Computed values

With r2SCAN, we obtain for orthorhombic Ta-Nb-Ir-Pd compound TaNbIrPd (Pmmm) a Drude plasma frequency of 6.56 eV, a Fermi-surface rms average of v<sub>F</sub> of 6.11 ×10⁵ m/s, a ρ·λ of 7.47 ×10⁻¹⁶ Ω m², a smallest intraband plasma frequency of 6.36 eV, a highest plasma frequency ω<sub>p</sub> in any direction of 6.83 eV and a ρλ product along the best axis of 7.26 ×10⁻¹⁶ Ω m².